Simulation summary

crystal	space group	system	functional	remark	result
HfZrO₄	Pc	La–Y defect pair (La_Hf–Y_Zr), long-range-ordered alloy	HSE	the host may rearrange around La_Hf–Y_Zr(+1); the host may rearrange around La_Hf(+1)	binding energy (positive if they attract) (La_Hf(+1) + Y_Zr(0) → La_Hf–Y_Zr(+1)) 0.70 eV
GaN	-	B–S defect pair (B_Ga–S_N)	HSE	-	binding energy (positive if they attract) (Fermi level at the valence band's top) 0.76 eV; binding energy (positive if they attract) (Fermi level at mid-gap) 0.80 eV; binding energy (positive if they attract) (Fermi level at the conduction band's bottom) 0.80 eV; binding energy (positive if they attract) (between neutral defects) 0.80 eV
monoclinic ZrO₂	P2₁/c	C–F defect pair (C_O–Fᵢ)	HSE	C_O–F_i can rearrange into a lower defect; F_i can rearrange into a lower defect	binding energy (positive if they attract) (Fermi level at the conduction band's bottom) -0.15 eV
ZnO	-	Mg–Mg defect pair (Mg_Zn–Mg_Zn)	HSE	-	binding energy (positive if they attract) (Mg_Zn(0) + Mg_Zn(0) → Mg_Zn–Mg_Zn(0)) -0.01 eV
Si	-	B–Ge defect pair (B_Si–Ge_Si)	r²SCAN	-	binding energy (positive if they attract) (B_Si(-1) + Ge_Si(0) → B_Si–Ge_Si(-1)) -0.03 eV
MgO	-	Ga–Na defect pair (Ga_Mg–Na_Mg)	HSE	-	binding energy (positive if they attract) (Ga_Mg(+1) + Na_Mg(-1) → Ga_Mg–Na_Mg(0)) 0.45 eV; binding energy (positive if they attract) (Ga_Mg(-1) + Na_Mg(-1) → Ga_Mg–Na_Mg(-2)) -0.29 eV
Ge	-	S–H defect pair (S_Ge–Hᵢ)	r²SCAN	-	binding energy (positive if they attract) (S_Ge(0) + H_i(+1) → S_Ge–H_i(+1)) 1.65 eV
rutile GeO₂	-	F–N defect pair (F_O–N_O)	HSE	F_O–N_O(+6) may not be converged; the host may rearrange around F_O–N_O(+6); N_O(+5) can rearrange into a lower defect; N_O(+5) may not be converged; the host may rearrange around N_O(+5)	binding energy (positive if they attract) (Fermi level at the valence band's top) -1.08 eV
zinc-blende SiGe	F-43m	As on Si's site next to P on Ge's site, an ordered alloy	HSE	As_Si–P_Ge can rearrange into a lower defect	binding energy (positive if they attract) (As_Si(+1) + P_Ge(+1) + e⁻ → As_Si–P_Ge(+1)) 0.04 eV; binding energy (positive if they attract) (As_Si(+1) + P_Ge(+1) + 2 e⁻ → As_Si–P_Ge(0)) 0.58 eV
β-Ga₂O₃	C2/m	Li–Ti defect pair (Li_Ga–Ti_Ga)	HSE	-	binding energy (positive if they attract) (Fermi level at the host's own trapped hole's level) 0.00 eV; binding energy (positive if they attract) (Fermi level at mid-gap) 1.29 eV; binding energy (positive if they attract) (Fermi level at the conduction band's bottom) 0.63 eV; binding energy (positive if they attract) (between neutral defects) 3.04 eV
ZnTe	-	Cl–P defect pair (Cl_Te–P_Te)	HSE	-	binding energy (positive if they attract) (Fermi level at the valence band's top) 0.43 eV; binding energy (positive if they attract) (Fermi level at mid-gap) 0.43 eV; binding energy (positive if they attract) (between neutral defects) 2.66 eV
zinc blende ZnS	F4̄3m	Na–vacancy defect pair (Na_Zn–V_S)	HSE	-	binding energy (positive if they attract) (Fermi level at the valence band's top) 1.41 eV; binding energy (positive if they attract) (Fermi level at mid-gap) 1.28 eV; binding energy (positive if they attract) (Fermi level at the conduction band's bottom) 0.33 eV; binding energy (positive if they attract) (between neutral defects) 2.43 eV
GaAs	-	C–N defect pair (C_As–N_As)	HSE	-	binding energy (positive if they attract) (C_As(-1) + N_As(0) → C_As–N_As(-1)) -0.22 eV
m-HfO₂	-	S–Y defect pair (S_O–Y_Hf)	r²SCAN	a level of S_O–Y_Hf may be missing	binding energy (positive if they attract) (S_O(+4) + Y_Hf(-1) → S_O–Y_Hf(+3)) 1.18 eV; binding energy (positive if they attract) (S_O(+2) + Y_Hf(-1) → S_O–Y_Hf(+1)) 0.70 eV; binding energy (positive if they attract) (S_O(0) + Y_Hf(-1) → S_O–Y_Hf(-1)) 0.22 eV
ZrSiO₄	I4₁/amd	N–N defect pair (N_O–N_O)	r²SCAN	-	binding energy (positive if they attract) (N_O(0) + N_O(+1) → N_O–N_O(+1)) 2.35 eV; binding energy (positive if they attract) (N_O(0) + N_O(0) → N_O–N_O(0)) 1.19 eV; binding energy (positive if they attract) (N_O(-1) + N_O(-1) → N_O–N_O(-2)) -0.34 eV
wurtzite AlN	P63mc	Ge on Al's site next to a vacancy of Al	HSE	v_Al can rearrange into a lower defect	binding energy (positive if they attract) (Ge_Al(+1) + v_Al(+1) → Ge_Al–v_Al(+2)) -0.50 eV; binding energy (positive if they attract) (Ge_Al(+1) + v_Al(0) → Ge_Al–v_Al(+1)) 0.26 eV; binding energy (positive if they attract) (Ge_Al(+1) + v_Al(-1) → Ge_Al–v_Al(0)) 0.89 eV; binding energy (positive if they attract) (Ge_Al(+1) + v_Al(-2) → Ge_Al–v_Al(-1)) 1.29 eV; binding energy (positive if they attract) (Ge_Al(+1) + v_Al(-3) → Ge_Al–v_Al(-2)) 1.74 eV